Calculated properties

| Formula | Space group | System | Theory | Remark | Result |
|---|---|---|---|---|---|
| ZnTiB2O6 | P21/c, No. 14 | O vacancy (VO), Wyckoff 4e, x = 0.06, y = 0.67, z = 0.9 | DD-RSH-CAM | further charges may be stable | charge-state transition level (+2/+1) referenced to the VBM 3.61 eV; charge-state transition level (+1/0) referenced to the VBM 5.31 eV |
| CoIrHfSc | F-43m, No. 216 | (110) plane strained biaxially by +2%, remaining dimensions unchanged | vdW-DF | - | magnetization M 0.22 μB/atom |
| ordered In0.75Al0.25Sb | I-42m, No. 121 | - | r2SCAN meta-GGA | - | mean ε∞ 13.30; average static dielectric constant 15.2; average polar optical phonon (POP) energy 23 meV; ⟨ħω_ph⟩ 17 meV |
| ZrTi2Ni4Sb4 | I-42m | - | r2SCAN meta-GGA | - | C11 218 GPa; C12 78.4 GPa; C13 76.6 GPa; C33 201 GPa; C44 66.0 GPa; C66 72.6 GPa |
| In5P3S3 | Pmm2, No. 25 | - | r2SCAN+rVV10 | - | formation energy relative to the convex hull 42 meV per atom; cohesion energy 3.51 eV per atom; calculated density 4.39 g cm⁻³ |
| PtNi3Fe | P-1, No. 2 | - | r2SCAN meta-GGA | - | 3d-projected local density of states at the Fermi level per eV per iron atom 0.56; 3d-projected local density of states at the Fermi level per eV per nickel atom 0.88; 5d-projected local density of states at the Fermi level per eV per platinum atom 0.47 |
| indium tantalate | C2/m, No. 12 | cell parameters taken from InVO4 | HSE06 hybrid DFT | - | computed direct gap Eg,dir 5.545 eV |
| ZnSnPb2Te4 | Pm, No. 6 | - | r2SCAN meta-GGA | without LO-TO splitting | top zone-centre optical mode 190 cm-1 |
| glassy 88.3HfO2-8.9Ta2O5-2.8La2O3 (mol%) | - | - | r2SCAN with HSE06's shift | a learned potential made the glass | computed optical gap E_opt from Tauc extrapolation 5.187 eV; index of refraction (n) for 633 nm light 2.112 |
| Mo2NaK3O8 | C2/c, No. 15 | - | r2SCAN with spin–orbit coupling | - | valence-band spin splitting 0.00 meV; VB spin-splitting coefficient α 0.00 eV Å; conduction-band spin splitting 0.00 meV; spin-splitting coefficient αCB 0.00 eV Å |
| InBa5Br5 | C2/m, No. 12 | - | r2SCAN+rVV10 | - | average Bader volume of Ba 31.7 Å^3; average Bader volume of In 62.0 Å^3; average Bader volume of Br 45.4 Å^3 |
| MgSrBaAs2 | Cmc21, No. 36 | 600 K | r2SCAN+rVV10 | - | κL along a in a single 100 nm grain 1.3 W/(m K); κL ∥ b (within one 100 nm grain) 0.71 W/(m K); phonon thermal conductivity in the c direction inside one 100 nm grain 1.0 W/(m K) |
| Sr5Te4S | I4/mmm | - | r2SCAN+rVV10 | - | formation energy relative to the convex hull 44 meV per atom; cohesion energy 4.37 eV per atom; calculated density 4.63 g cm⁻³; ΔEf with SOC -2.079 eV per atom |
| Ga11AuBa | C2/m, No. 12 | - | r2SCAN meta-GGA | - | Drude plasma frequency 5.71 eV; RMS Fermi velocity 8.54 ×10⁵ m/s; product of resistivity and mean free path 13.9 ×10⁻¹⁶ Ω m²; minimum unscreened plasma frequency 5.13 eV; ħω_p (max) 6.21 eV; resistivity scaling figure of merit ρλ for the best axis 11.9 ×10⁻¹⁶ Ω m² |
| Cr2YC2 | Fddd, No. 70 | - | r2SCAN meta-GGA | - | computed electronic band gap 0.00 eV |
| alpha-ZnP2O6 | C2/c | neutral P vacancy, P-rich | r2SCAN meta-GGA | - | unrelaxed defect formation energy 15.49 eV; change in total magnetic moment 1 μB |
| Pt4La2CaGe3 | P-4m2, No. 115 | - | r2SCAN meta-GGA | - | average interband contribution to Im(ε) in the 800–2500 nm range 31 |
| Tl2ErYSe4 | P2/m | - | r2SCAN+rVV10 | - | volume per atom 28.2 Å³/atom |
| Sb2STe2 | Cm, No. 8 | at 3 gigapascals | r2SCAN+D3(BJ) | - | volume per atom 27.3 Å³/atom |
| Sr4P2O(001)/Si(100) | - | - | r2SCAN+rVV10 with HSE06 band edges | - | valence-band offset (Sr4P2O minus Si) -0.22 eV; conduction-band offset (Sr4P2O minus Si) 0.57 eV |
| Ta2W2O11 | C2 | - | r2SCAN meta-GGA | - | largest purely electronic Pockels coefficient rel 1.63 pm/V |
| Ca3SrGeSi3 | Pmm2, No. 25 | - | r2SCAN meta-GGA | - | compression modulus 52 GPa |
| Y5LaS6 | C2/m, No. 12 | (001) facet, half a layer of LaY2 termination above 3 S | r2SCAN meta-GGA | - | work function φ 3.00 eV |
| Ba2SiTe4 | P21/m | - | GW (G₀W₀@r2SCAN) | - | computed Eg (direct) 2.37 eV; quasiparticle renormalization factor Z at the VBM 0.78; quasiparticle weight at the conduction band minimum 0.79; computed electronic band gap Eg with SOC included 2.17 eV; computed smallest direct gap including spin–orbit coupling (SOC) 2.22 eV |
| ScKTe2 | R-3m, No. 166 | - | r2SCAN+rVV10 | - | volume per atom 31.9 Å³/atom |
| Ir3TiLa2P4 | P-4m2, No. 115 | 193Ir Mössbauer spectroscopy | r2SCAN meta-GGA | - | mean IS (vs. metallic Ir) 0.09 mm/s |
| Al12Ru4Dy3 | P63/mmc, No. 194 | - | r2SCAN meta-GGA | - | avg. Bader charge (Dy) 1.40 e; avg. Bader charge (Ru) -4.53 e; avg. Bader charge (Al) 1.16 e |
| GaSc2CaO | P4/mmm, No. 123 | - | r2SCAN meta-GGA | - | volume per atom 17.8 Å³/atom |
| CsAgMnTe2 | Cmme | - | r2SCAN+rVV10 | - | electron effective mass 0.61 m_0 |
| AlIn2As2Sb | P3m1, No. 156 | - | MACE-MPA-0 (machine-learned potential) | - | formation energy -0.19 eV per atom |
| GeSi2As3 | C2/m, No. 12 | - | r2SCAN+rVV10 | - | effective hole mass for density of states calculations 2.0 m_0; Nv at room temperature 7.3e+19 cm^-3; energy separation ΔE to the next valence band 0.37 eV |
| C30H26I2N6Pd | P-1, No. 2 | - | r2SCAN+rVV10 | - | average Bader volume of N 10.8 Å^3; average Bader volume of H 6.6 Å^3; average Bader volume of Pd 19.8 Å^3; average Bader volume of C 10.8 Å^3; average Bader volume of I 49.2 Å^3 |